compound; symmetry; method; result
monoclinic FeCoNi2; Cm, monoclinic; MACE-MPA-0 (machine-learned potential); "unit cell volume 89.95 Å³; number of atoms in the cell 8; volume per atom 11.24 Å³"
ZrPdAg; I4mm; rSCAN; "unit cell volume (Z = 2) 107.7 Å³; volume per atom 17.95 Å³"
monoclinic SnAsTe3; P21/m, monoclinic; PET-MAD-S 1.6 (machine-learned potential); "unit cell volume 319.9 Å³; number of atoms in the cell 10"
D0a TaNi3; -; EAM (force field); unit cell volume (8 atoms) 95.45 Å³
rhombohedral Zn2InN; R-3m, rhombohedral; HSE03; unit cell volume (hexagonal axes, Z = 3) 185.8 Å³
tetragonal Pt2RhCu5; I4/mmm, tetragonal; PET-OMAD-S (machine-learned potential); unit cell volume (16 atoms) 201.9 Å³
monoclinic Ca3PdZn8; C2/m, monoclinic; MACE-MPA-0 (machine-learned potential); "unit cell volume 450.8 Å³; number of atoms in the cell 24; volume per atom 18.78 Å³"
Cd6S5Se; P-3m1; r²SCAN; "unit cell volume 248.5 Å³; number of atoms in the cell 12"
L10 PtMn; -; r²SCAN; unit cell volume (Z = 1) 29.54 Å³
Y3CrC3; Cmcm; r²SCAN; "unit cell volume 455.0 Å³; number of atoms in the cell 28; volume per atom 16.25 Å³"
monoclinic MgP2O6; C2/m, monoclinic; r2SCAN+D3(BJ); "unit cell volume 197.1 Å³; number of formula units Z 2"
Ba2Bi3; Immm; r2SCAN+rVV10; "unit cell volume 385.0 Å³; number of atoms in the cell 10"
rhombohedral Cd4La3CePd8; R-3m, rhombohedral; MS-B86bl; "unit cell volume (hexagonal axes) 1042 Å³; number of atoms in the cell 48"
tetragonal ZnHgSe2; P-4m2, tetragonal; PBEsol; "unit cell volume 204.4 Å³; number of atoms in the cell 8"
monoclinic MnFeGaAs; P21, monoclinic; SevenNet-0 (machine-learned potential); "unit cell volume 106.5 Å³; number of atoms in the cell 8"
O3-NaScO2; R-3m, rhombohedral; PBEsol; unit cell volume (hexagonal axes, 12 atoms) 138.8 Å³
IrBiSe; P213; HSE06; unit cell volume (12 atoms) 250.4 Å³
rhombohedral Ag3VS3Se; R3m, rhombohedral; vdW-DF3-opt1; unit cell volume (hexagonal axes, 24 atoms) 619.3 Å³
Sc3Ir3Rh3Al2Ga; Imm2; r²SCAN; "unit cell volume 356.9 Å³; number of atoms in the cell 24"
monoclinic In2Ga2AlAs5; Cm, monoclinic; PET-OMat-S (machine-learned potential); "unit cell volume 518.9 Å³; number of formula units Z 2"
AgCrS2; R3m; MACE-MPA-0 (machine-learned potential); "unit cell volume (hexagonal axes) 225.2 Å³; number of formula units Z 3"
tetragonal Na2InGaTe4; I-42m, tetragonal; vdW-DF2; "unit cell volume 630.4 Å³; number of formula units Z 2"
triclinic InBiTa2O8; P-1, triclinic; HSE06; unit cell volume (Z = 2) 305.6 Å³
orthorhombic InAlSb2; Pmn21, orthorhombic; PBEsol; unit cell volume (8 atoms) 253.4 Å³
rocksalt ZrC; Fm-3m, cubic; RPBE; unit cell volume (8 atoms) 106.0 Å³
tetragonal Zr2Ni2In; P4/mbm, tetragonal; MACE-MPA-0 (machine-learned potential); "unit cell volume 174.9 Å³; number of atoms in the cell 10"
tetragonal Sc2Zn2AsSbO2; P4mm, tetragonal; r²SCAN; unit cell volume (8 atoms) 132.9 Å³
cubic Ni2CuAl; Fm-3m, cubic; WC; "unit cell volume 179.5 Å³; number of atoms in the cell 16"
CsPH2Cl8; P-1; r2SCAN+rVV10; "unit cell volume (12 atoms) 288.4 Å³; volume per atom 24.03 Å³"
trigonal Pb2SnSTe2; P-3m1, trigonal; PET-OMAD-S (machine-learned potential); unit cell volume (6 atoms) 179.8 Å³
TaO2F; P4/mmm; PET-MAD-S 1.6 (machine-learned potential); "unit cell volume 60.52 Å³; number of atoms in the cell 4; volume per atom 15.13 Å³"
monoclinic C6H13HgNO2Se; P21, monoclinic; r2SCAN+rVV10; "unit cell volume (48 atoms) 493.4 Å³; volume per atom 10.28 Å³"